DFT results

MACE-MPA-0 (machine-learned potential) run on Au7Sn (Fm-3m) finished: volume = 18.8 Å3/atom
Stillinger-Weber (force field) run on Cd4Zn4Te3S5 (Cm) finished: volume = 25.5 Å3/atom